DFT results

With r2SCAN meta-GGA, we obtain for RbWAsO6 [P312] an electron effective mass of 0.82 mₑ. With r2SCAN+rVV10, we obtain for K3GdAt6 [C2] a magnitude of ms(Gd) with SOC of 7.00 μB and a net μ_spin (SOC) of 6.99 μB per formula unit. Calculations on C5H6ClCrNO3 [Cc] with r2SCAN+rVV10 yield an enthalpy of formation of -0.5 eV/atom. With r2SCAN meta-GGA, we obtain for a slab cut parallel to the (001) plane of Nb (film thickness ~14 Å) an electron work function of 4.6 eV. With GGA-PBEsol, we obtain for the Ti4Rh5Al (1 1 0) surface [P4/mmm] (6.2 Å thick film) a DOS within ~0.2 eV of EF of 0.922 states/eV per atom. With r2SCAN+rVV10 and r2SCAN, we obtain for GeP2S6 [R3] a Fröhlich coupling constant α for electrons of 0.721, a conduction-band polaron binding energy of 22 meV, a polaronic electron mass of 0.44 mₑ, a hole Fröhlich coupling constant of 1.59, an Eb (hole polaron) of 49 meV and an average longitudinal optical (LO) phonon energy of 31 meV. With r2SCAN+rVV10, we obtain for C12H36AgBiI12N4 [P-1] an elastic stiffness C11 of 23.8 GPa, an elastic stiffness C12 of 8.5 GPa, an elastic stiffness C13 of 6.9 GPa, an elastic stiffness C22 of 20.9 GPa, an elastic stiffness C23 of 13.5 GPa and an elastic stiffness C33 of 21.2 GPa. With HSE06 + SOC, we obtain for electrons as charge carriers in Y3AgO6 [P-1] a max. power factor/τ (T = 300 K) of 7.2 ×10¹⁰ W/(m K² s), a max. power factor/τ (T = 600 K) of 16 ×10¹⁰ W/(m K² s) and a max. power factor/τ (T = 900 K) of 20 ×10¹⁰ W/(m K² s).